{"compound": "ordered Sc3Ga0.25Al0.75", "space_group": "No. 123", "method": "DFT (r2SCAN)", "unscreened plasma frequency [eV]": 2.72, "root mean square (RMS) electron velocity on the Fermi surface [×10⁵ m/s]": 2.93, "figure of merit ρ_0λ [×10⁻¹⁶ Ω m²]": 21.7, "ħω_p,min [eV]": 2.63, "highest plasma frequency ω_p in any direction [eV]": 2.77, "figure of merit ρλ along the optimal transport axis [×10⁻¹⁶ Ω m²]": 20.9}
{"compound": "intermetallic ZrNiRh2", "space_group": "No. 123", "method": "DFT (r2SCAN)", "unscreened plasma frequency [eV]": 4.98, "root mean square (RMS) electron velocity on the Fermi surface [×10⁵ m/s]": 4.50, "figure of merit ρ_0λ [×10⁻¹⁶ Ω m²]": 9.77, "ħω_p,min [eV]": 4.73, "highest plasma frequency ω_p in any direction [eV]": 5.10, "figure of merit ρλ along the optimal transport axis [×10⁻¹⁶ Ω m²]": 9.08}
{"compound": "intermetallic Fe5Co", "space_group": "No. 10", "method": "DFT (r2SCAN)", "unscreened plasma frequency [eV]": 6.10, "root mean square (RMS) electron velocity on the Fermi surface [×10⁵ m/s]": 5.29, "figure of merit ρ_0λ [×10⁻¹⁶ Ω m²]": 9.40, "ħω_p,min [eV]": 5.87, "highest plasma frequency ω_p in any direction [eV]": 6.25, "figure of merit ρλ along the optimal transport axis [×10⁻¹⁶ Ω m²]": 9.04}
{"compound": "LaPd5", "space_group": "P6/mmm", "method": "DFT (r2SCAN)", "unscreened plasma frequency [eV]": 3.88, "root mean square (RMS) electron velocity on the Fermi surface [×10⁵ m/s]": 3.11, "figure of merit ρ_0λ [×10⁻¹⁶ Ω m²]": 12.1, "ħω_p,min [eV]": 3.60, "highest plasma frequency ω_p in any direction [eV]": 4.38, "figure of merit ρλ along the optimal transport axis [×10⁻¹⁶ Ω m²]": 8.56}
{"compound": "intermetallic La4Co2Ag5", "space_group": "No. 10", "method": "DFT (r2SCAN)", "unscreened plasma frequency [eV]": 2.58, "root mean square (RMS) electron velocity on the Fermi surface [×10⁵ m/s]": 2.91, "figure of merit ρ_0λ [×10⁻¹⁶ Ω m²]": 24.3, "ħω_p,min [eV]": 2.21, "highest plasma frequency ω_p in any direction [eV]": 2.96, "figure of merit ρλ along the optimal transport axis [×10⁻¹⁶ Ω m²]": 19.6}
{"compound": "Ba2RhIrN2 (barium rhodium iridium nitride)", "space_group": "No. 47", "method": "DFT (r2SCAN)", "unscreened plasma frequency [eV]": 4.87, "root mean square (RMS) electron velocity on the Fermi surface [×10⁵ m/s]": 7.33, "figure of merit ρ_0λ [×10⁻¹⁶ Ω m²]": 16.0, "ħω_p,min [eV]": 1.28, "highest plasma frequency ω_p in any direction [eV]": 6.10, "figure of merit ρλ along the optimal transport axis [×10⁻¹⁶ Ω m²]": 11.1}
{"compound": "ordered Sr0.5Ca0.5Mg0.5Zn0.5", "space_group": "No. 216", "method": "DFT (r2SCAN)", "unscreened plasma frequency [eV]": 4.82, "root mean square (RMS) electron velocity on the Fermi surface [×10⁵ m/s]": 5.80, "figure of merit ρ_0λ [×10⁻¹⁶ Ω m²]": 13.1}
{"compound": "Hf2Rh3Sn2", "space_group": "R3m", "method": "DFT (r2SCAN)", "unscreened plasma frequency [eV]": 1.89, "root mean square (RMS) electron velocity on the Fermi surface [×10⁵ m/s]": 2.38, "figure of merit ρ_0λ [×10⁻¹⁶ Ω m²]": 34.6, "ħω_p,min [eV]": 1.73, "highest plasma frequency ω_p in any direction [eV]": 1.96, "figure of merit ρλ along the optimal transport axis [×10⁻¹⁶ Ω m²]": 32.5}
{"compound": "intermetallic RhPt2Cu", "space_group": "No. 65", "method": "DFT (r2SCAN)", "unscreened plasma frequency [eV]": 7.36, "root mean square (RMS) electron velocity on the Fermi surface [×10⁵ m/s]": 6.04, "figure of merit ρ_0λ [×10⁻¹⁶ Ω m²]": 5.74, "ħω_p,min [eV]": 6.81, "highest plasma frequency ω_p in any direction [eV]": 8.13, "figure of merit ρλ along the optimal transport axis [×10⁻¹⁶ Ω m²]": 4.85}
{"compound": "intermetallic SrMg3Ir", "space_group": "No. 129", "method": "DFT (r2SCAN)", "unscreened plasma frequency [eV]": 4.32, "root mean square (RMS) electron velocity on the Fermi surface [×10⁵ m/s]": 6.19, "figure of merit ρ_0λ [×10⁻¹⁶ Ω m²]": 17.6, "ħω_p,min [eV]": 4.05, "highest plasma frequency ω_p in any direction [eV]": 4.45, "figure of merit ρλ along the optimal transport axis [×10⁻¹⁶ Ω m²]": 16.9}
{"compound": "intermetallic Sc3MgCu2", "space_group": "No. 123", "method": "DFT (r2SCAN)", "unscreened plasma frequency [eV]": 4.14, "root mean square (RMS) electron velocity on the Fermi surface [×10⁵ m/s]": 4.56, "figure of merit ρ_0λ [×10⁻¹⁶ Ω m²]": 13.4, "ħω_p,min [eV]": 3.66, "highest plasma frequency ω_p in any direction [eV]": 4.36, "figure of merit ρλ along the optimal transport axis [×10⁻¹⁶ Ω m²]": 12.4}
{"compound": "intermetallic Cr2Pd4Pt3", "space_group": "No. 12", "method": "DFT (r2SCAN)", "unscreened plasma frequency [eV]": 3.15, "root mean square (RMS) electron velocity on the Fermi surface [×10⁵ m/s]": 2.21, "figure of merit ρ_0λ [×10⁻¹⁶ Ω m²]": 12.8, "ħω_p,min [eV]": 2.94, "highest plasma frequency ω_p in any direction [eV]": 3.51, "figure of merit ρλ along the optimal transport axis [×10⁻¹⁶ Ω m²]": 10.8}
{"compound": "intermetallic Y4Co3Al16", "space_group": "No. 123", "method": "DFT (r2SCAN)", "unscreened plasma frequency [eV]": 2.65, "root mean square (RMS) electron velocity on the Fermi surface [×10⁵ m/s]": 4.81, "figure of merit ρ_0λ [×10⁻¹⁶ Ω m²]": 35.8, "ħω_p,min [eV]": 1.43, "highest plasma frequency ω_p in any direction [eV]": 3.08, "figure of merit ρλ along the optimal transport axis [×10⁻¹⁶ Ω m²]": 27.2}
{"compound": "BaAu2Ga2Sn", "space_group": "P-3m1", "method": "DFT (r2SCAN)", "unscreened plasma frequency [eV]": 5.33, "root mean square (RMS) electron velocity on the Fermi surface [×10⁵ m/s]": 8.32, "figure of merit ρ_0λ [×10⁻¹⁶ Ω m²]": 15.4, "ħω_p,min [eV]": 2.78, "highest plasma frequency ω_p in any direction [eV]": 6.22, "figure of merit ρλ along the optimal transport axis [×10⁻¹⁶ Ω m²]": 11.7}
{"compound": "K2NaCu2Cl6 (potassium sodium copper chloride)", "space_group": "No. 12", "method": "r2SCAN+U+rVV10", "unscreened plasma frequency [eV]": 0.97, "root mean square (RMS) electron velocity on the Fermi surface [×10⁵ m/s]": 1.47, "figure of merit ρ_0λ [×10⁻¹⁶ Ω m²]": 79.0, "ħω_p,min [eV]": 0.09, "highest plasma frequency ω_p in any direction [eV]": 1.65, "figure of merit ρλ along the optimal transport axis [×10⁻¹⁶ Ω m²]": 27.2}
{"compound": "Fe7Ge4 (iron germanide)", "space_group": "No. 63", "method": "DFT (r2SCAN)", "unscreened plasma frequency [eV]": 2.04, "root mean square (RMS) electron velocity on the Fermi surface [×10⁵ m/s]": 1.92, "figure of merit ρ_0λ [×10⁻¹⁶ Ω m²]": 27.1, "ħω_p,min [eV]": 1.56, "highest plasma frequency ω_p in any direction [eV]": 2.45, "figure of merit ρλ along the optimal transport axis [×10⁻¹⁶ Ω m²]": 20.6}
{"compound": "La2Sc2Bi2P (lanthanum scandium bismuth phosphide)", "space_group": "No. 139", "method": "r2SCAN+rVV10", "unscreened plasma frequency [eV]": 2.81, "root mean square (RMS) electron velocity on the Fermi surface [×10⁵ m/s]": 3.28, "figure of merit ρ_0λ [×10⁻¹⁶ Ω m²]": 21.8, "ħω_p,min [eV]": 2.40, "highest plasma frequency ω_p in any direction [eV]": 3.00, "figure of merit ρλ along the optimal transport axis [×10⁻¹⁶ Ω m²]": 19.4}
{"compound": "intermetallic PtAuZn6", "space_group": "No. 166", "method": "DFT (r2SCAN)", "unscreened plasma frequency [eV]": 8.48, "root mean square (RMS) electron velocity on the Fermi surface [×10⁵ m/s]": 13.6, "figure of merit ρ_0λ [×10⁻¹⁶ Ω m²]": 9.40, "ħω_p,min [eV]": 8.22, "highest plasma frequency ω_p in any direction [eV]": 8.61, "figure of merit ρλ along the optimal transport axis [×10⁻¹⁶ Ω m²]": 9.07}
{"compound": "Cu2Au4Ge (copper gold germanide)", "space_group": "No. 65", "method": "DFT (r2SCAN)", "unscreened plasma frequency [eV]": 5.76, "root mean square (RMS) electron velocity on the Fermi surface [×10⁵ m/s]": 8.14, "figure of merit ρ_0λ [×10⁻¹⁶ Ω m²]": 12.7, "ħω_p,min [eV]": 4.70, "highest plasma frequency ω_p in any direction [eV]": 6.31, "figure of merit ρλ along the optimal transport axis [×10⁻¹⁶ Ω m²]": 10.2}
{"compound": "intermetallic Ag2Ga5Al4", "space_group": "No. 12", "method": "DFT (r2SCAN)", "unscreened plasma frequency [eV]": 7.52, "root mean square (RMS) electron velocity on the Fermi surface [×10⁵ m/s]": 10.7, "figure of merit ρ_0λ [×10⁻¹⁶ Ω m²]": 9.93, "ħω_p,min [eV]": 6.17, "highest plasma frequency ω_p in any direction [eV]": 8.14, "figure of merit ρλ along the optimal transport axis [×10⁻¹⁶ Ω m²]": 8.50}
{"compound": "Ag5Al4", "space_group": "P-1", "method": "DFT (r2SCAN)", "unscreened plasma frequency [eV]": 5.92, "root mean square (RMS) electron velocity on the Fermi surface [×10⁵ m/s]": 10.7, "figure of merit ρ_0λ [×10⁻¹⁶ Ω m²]": 16.2, "ħω_p,min [eV]": 5.64, "highest plasma frequency ω_p in any direction [eV]": 6.30, "figure of merit ρλ along the optimal transport axis [×10⁻¹⁶ Ω m²]": 15.2}
{"compound": "Ta3V4Sn", "space_group": "P4/mmm", "method": "DFT (r2SCAN)", "unscreened plasma frequency [eV]": 2.80, "root mean square (RMS) electron velocity on the Fermi surface [×10⁵ m/s]": 2.89, "figure of merit ρ_0λ [×10⁻¹⁶ Ω m²]": 19.6, "ħω_p,min [eV]": 2.02, "highest plasma frequency ω_p in any direction [eV]": 3.11, "figure of merit ρλ along the optimal transport axis [×10⁻¹⁶ Ω m²]": 15.9}
{"compound": "intermetallic MgNi6Zn6", "space_group": "No. 71", "method": "DFT (r2SCAN)", "unscreened plasma frequency [eV]": 4.71, "root mean square (RMS) electron velocity on the Fermi surface [×10⁵ m/s]": 4.61, "figure of merit ρ_0λ [×10⁻¹⁶ Ω m²]": 10.8, "ħω_p,min [eV]": 3.81, "highest plasma frequency ω_p in any direction [eV]": 5.88, "figure of merit ρλ along the optimal transport axis [×10⁻¹⁶ Ω m²]": 7.47}
{"compound": "RbAmPo2", "space_group": "R-3m", "method": "r2SCAN+rVV10", "unscreened plasma frequency [eV]": 1.78, "root mean square (RMS) electron velocity on the Fermi surface [×10⁵ m/s]": 2.31, "figure of merit ρ_0λ [×10⁻¹⁶ Ω m²]": 41.6, "ħω_p,min [eV]": 0.12, "highest plasma frequency ω_p in any direction [eV]": 2.18, "figure of merit ρλ along the optimal transport axis [×10⁻¹⁶ Ω m²]": 27.8}